DFT results

crystal, space group, theory, result
VW3CN3, P-6m2, BEEF-vdW, N(E) within ~0.2 eV of E_F 0.466 states/eV per atom
ordered TiSe1.25Te0.75, P3m1, r2SCAN+rVV10, theoretical energy band gap 0.00 eV